{"compound": "BaSr2Y6O12", "space_group": "P-6", "method": "r2SCAN", "vibrational entropy at 50 K [J/(mol K)]": 36, "vibrational entropy at 100 K [J/(mol K)]": 130, "vibrational entropy at 200 K [J/(mol K)]": 330, "vibrational entropy at 298 K [J/(mol K)]": 491, "vibrational entropy at 600 K [J/(mol K)]": 823, "vibrational entropy at 1000 K [J/(mol K)]": 1084}
{"compound": "RbLiS", "space_group": "P4/nmm", "method": "r2SCAN", "vibrational entropy at 50 K [J/(mol K)]": 12.6, "vibrational entropy at 100 K [J/(mol K)]": 35.1, "vibrational entropy at 200 K [J/(mol K)]": 72.3, "vibrational entropy at 298 K [J/(mol K)]": 98.7, "vibrational entropy at 600 K [J/(mol K)]": 148.5, "vibrational entropy at 1000 K [J/(mol K)]": 186.3}
{"compound": "Gd3(BO3)2F3", "space_group": "C2/c", "method": "r2SCAN", "vibrational entropy at 50 K [J/(mol K)]": 20, "vibrational entropy at 100 K [J/(mol K)]": 73, "vibrational entropy at 200 K [J/(mol K)]": 183, "vibrational entropy at 298 K [J/(mol K)]": 274, "vibrational entropy at 600 K [J/(mol K)]": 472, "vibrational entropy at 1000 K [J/(mol K)]": 636}
{"compound": "kieserite-type MgSeO4·H2O", "space_group": "C2/c", "method": "r2SCAN", "vibrational entropy at 50 K [J/(mol K)]": 9.0, "vibrational entropy at 100 K [J/(mol K)]": 33.3, "vibrational entropy at 200 K [J/(mol K)]": 89.1, "vibrational entropy at 298 K [J/(mol K)]": 136.8, "vibrational entropy at 600 K [J/(mol K)]": 248.4, "vibrational entropy at 1000 K [J/(mol K)]": 344.7}
{"compound": "thallium gallium telluride (TlGaTe2)", "space_group": "I4/mcm", "method": "r²SCAN+rVV10", "vibrational entropy at 50 K [J/(mol K)]": 50.8, "vibrational entropy at 100 K [J/(mol K)]": 100.4, "vibrational entropy at 200 K [J/(mol K)]": 162.4, "vibrational entropy at 298 K [J/(mol K)]": 200.8, "vibrational entropy at 600 K [J/(mol K)]": 269.6, "vibrational entropy at 1000 K [J/(mol K)]": 320.4}
{"compound": "ScCoAl5", "space_group": "P4/mmm", "method": "r2SCAN", "vibrational entropy at 50 K [J/(mol K)]": 4.2, "vibrational entropy at 100 K [J/(mol K)]": 30.1, "vibrational entropy at 200 K [J/(mol K)]": 99.4, "vibrational entropy at 298 K [J/(mol K)]": 156.1, "vibrational entropy at 600 K [J/(mol K)]": 269.5, "vibrational entropy at 1000 K [J/(mol K)]": 357.0}
{"compound": "BiCdSe2I", "space_group": "C2/m", "method": "r²SCAN+rVV10", "vibrational entropy at 50 K [J/(mol K)]": 50.0, "vibrational entropy at 100 K [J/(mol K)]": 110.5, "vibrational entropy at 200 K [J/(mol K)]": 188.0, "vibrational entropy at 298 K [J/(mol K)]": 236.0, "vibrational entropy at 600 K [J/(mol K)]": 322.0, "vibrational entropy at 1000 K [J/(mol K)]": 385.5}
{"compound": "Ca3SbBO3", "space_group": "P63/mmc", "method": "r2SCAN", "vibrational entropy at 50 K [J/(mol K)]": 13.6, "vibrational entropy at 100 K [J/(mol K)]": 54.4, "vibrational entropy at 200 K [J/(mol K)]": 131.2, "vibrational entropy at 298 K [J/(mol K)]": 188.8, "vibrational entropy at 600 K [J/(mol K)]": 306.4, "vibrational entropy at 1000 K [J/(mol K)]": 401.6}
{"compound": "Mn5SnO12", "space_group": "C2/m", "method": "r²SCAN+U+rVV10", "vibrational entropy at 50 K [J/(mol K)]": 14, "vibrational entropy at 100 K [J/(mol K)]": 50, "vibrational entropy at 200 K [J/(mol K)]": 151, "vibrational entropy at 298 K [J/(mol K)]": 257, "vibrational entropy at 600 K [J/(mol K)]": 513, "vibrational entropy at 1000 K [J/(mol K)]": 729}
{"compound": "Cu2GaAlS4", "space_group": "I-4", "method": "r2SCAN", "vibrational entropy at 50 K [J/(mol K)]": 22.4, "vibrational entropy at 100 K [J/(mol K)]": 69.6, "vibrational entropy at 200 K [J/(mol K)]": 156.8, "vibrational entropy at 298 K [J/(mol K)]": 223.2, "vibrational entropy at 600 K [J/(mol K)]": 352.8, "vibrational entropy at 1000 K [J/(mol K)]": 452.8}
{"compound": "MnCoGe", "space_group": "Pnma", "method": "r2SCAN", "vibrational entropy at 50 K [J/(mol K)]": 6.0, "vibrational entropy at 100 K [J/(mol K)]": 24.6, "vibrational entropy at 200 K [J/(mol K)]": 60.9, "vibrational entropy at 298 K [J/(mol K)]": 87.3, "vibrational entropy at 600 K [J/(mol K)]": 137.1, "vibrational entropy at 1000 K [J/(mol K)]": 174.9}
{"compound": "Mn2Hf3S8", "space_group": "C2/m", "method": "r2SCAN", "vibrational entropy at 50 K [J/(mol K)]": 44, "vibrational entropy at 100 K [J/(mol K)]": 131, "vibrational entropy at 200 K [J/(mol K)]": 287, "vibrational entropy at 298 K [J/(mol K)]": 400, "vibrational entropy at 600 K [J/(mol K)]": 616, "vibrational entropy at 1000 K [J/(mol K)]": 779}
{"compound": "Sr2Ru7O18", "space_group": "P-1", "method": "r2SCAN", "vibrational entropy at 50 K [J/(mol K)]": 32, "vibrational entropy at 100 K [J/(mol K)]": 119, "vibrational entropy at 200 K [J/(mol K)]": 316, "vibrational entropy at 298 K [J/(mol K)]": 497, "vibrational entropy at 600 K [J/(mol K)]": 899, "vibrational entropy at 1000 K [J/(mol K)]": 1226}
{"compound": "LiCoC4O4", "space_group": "P-43m", "method": "r2SCAN", "vibrational entropy at 50 K [J/(mol K)]": 57, "vibrational entropy at 100 K [J/(mol K)]": 111, "vibrational entropy at 200 K [J/(mol K)]": 189, "vibrational entropy at 298 K [J/(mol K)]": 250, "vibrational entropy at 600 K [J/(mol K)]": 383, "vibrational entropy at 1000 K [J/(mol K)]": 495}
{"compound": "Cu(BF4)F", "space_group": "C2/c", "method": "r2SCAN", "vibrational entropy at 50 K [J/(mol K)]": 20.3, "vibrational entropy at 100 K [J/(mol K)]": 53.9, "vibrational entropy at 200 K [J/(mol K)]": 112.0, "vibrational entropy at 298 K [J/(mol K)]": 157.5, "vibrational entropy at 600 K [J/(mol K)]": 256.9, "vibrational entropy at 1000 K [J/(mol K)]": 339.5}
{"compound": "LaIr2B2", "space_group": "Fddd", "method": "r2SCAN", "vibrational entropy at 50 K [J/(mol K)]": 15.5, "vibrational entropy at 100 K [J/(mol K)]": 47.5, "vibrational entropy at 200 K [J/(mol K)]": 99.0, "vibrational entropy at 298 K [J/(mol K)]": 137.5, "vibrational entropy at 600 K [J/(mol K)]": 215.5, "vibrational entropy at 1000 K [J/(mol K)]": 277.0}